intermetallic Co2NiAl3 (P4/mmm) | PET-OMat-S (machine-learned potential) | conventional cell volume: 70.55 Å³ | number of formula units Z: 1